DFT results

Ru9Zn7Sb8 in Fm-3m | r2SCAN meta-GGA | unscreened Drude plasma energy 2.02 eV | energy of the lowest-lying plasmon 19.62 eV | total solar absorptance of an opaque surface 53 % | visible transmittance T_vis at a film thickness of 10 nm 27 % | average interband ε₂ between 800 and 2500 nm 24
PdPt4FeP in P4/mmm, No. 123 | DFT-LDA | magnetic moment 0.00 μ_B/atom
Cu4Ni3Co in Cmm2, No. 35 | BEEF-vdW | volume 11.6 A^3/atom
CaNb2Ir2 in I4/mmm | r2SCAN meta-GGA | electronic density of states N(E_F) with SO coupling 0.54 per eV per atom | cohesive energy per atom with spin-orbit coupling (SOC) 6.07 eV/atom
C20H13IO2S in P-1, No. 2 | r²SCAN+rVV10 | E above hull 244 meV/atom | atomisation energy per atom 5.28 eV/atom | crystal density 1.83 g/cm³ | spin-orbit-corrected formation energy per atom -0.011 eV/atom
Sn2Co2Cu2AuAg in Pmmm, No. 47, SL with (m, n) = (2, 2) | DFT-LDA | N(E) within ~0.4 eV of E_F 0.792 states/eV per atom | spin polarization near E_F -21.36 % | maximum spin magnetic moment on a single atom 0.593 Bohr magnetons
hexagonal CaIn2P2(10-12)/orthorhombic MoO3(100) heterojunction | r²SCAN+rVV10 with HSE06 band edges | valence band offset E_v(CaIn2P2) − E_v(MoO3) 3.34 eV | conduction band offset E_c(CaIn2P2) − E_c(MoO3) 1.28 eV
Sn4RuP4 in P1 | DFT (PBEsol) | hole effective mass (harmonic mean over directions) 0.722 m_0 | modulus of rigidity (Hill average) 52.14 GPa | VRH Young's modulus 131.3 GPa | ω_max(Γ) of the simulation cell 367.2 cm^-1 | Hill-averaged Poisson ratio 0.259 | longitudinal wave velocity of the polycrystalline aggregate 5.190 km s⁻¹